DFT results

We ran r²SCAN on Hf3GeO8(101) in No. 121 (O-terminated, with Hf beneath) and found that its averaged surface energy E_surf is 1.73 J m⁻², its height of occupied surface states above the valence-band maximum (VBM) is 0.13 eV, its bulk CBM minus lowest unoccupied surface-state energy is 0.84 eV and its half the trace of the mean surface stress tensor (tensile positive) is 1.9 N/m.